We ran r2SCAN+rVV10 on a film of KCl(110) on SnSe(100) [Pnma] and found that its work of separation is 0.267 J/m², its shortest distance across is 3.31 Å and its interface dipole is -0.251 eV.
When CsSmMgCl$_{6}$ (No. 149) is calculated with r2SCAN+rVV10, the mean electron mass is 3.60 m_e.
When SrGa$_{6}$ (No. 123) is calculated with GGA-PBEsol, the energy of formation is -0.28 eV/atom.
We ran PET-OMAD-S (machine-learned potential) on AlO (No. 44) (on the lattice of GaO) and found that its lowest optical phonon at the zone centre (negative if imaginary) is 190.2 cm⁻¹.